DFT results

crystal; space group; case; functional; remark; result
Ir3Ni3Ti2; Pmmm; -; r2SCAN; -; "plasma frequency 3.81 eV; square root of the mean-square Fermi velocity 3.73 ×10⁵ m/s; bulk resistivity × electron mean free path 14.0 ×10⁻¹⁶ Ω m²; ωp,min 3.63 eV; largest intraband plasma frequency 4.10 eV; ρ0λ along the best axis 12.3 ×10⁻¹⁶ Ω m²"
TeSeO4; Cc; O self-interstitial, in the growth regime where the defect forms most readily; r2SCAN with HSE06 band edges; further charges may be stable; "formation energy (charge 0, Fermi level at VBM) 2.06 eV; formation energy (charge -2, Fermi level at VBM) 5.14 eV"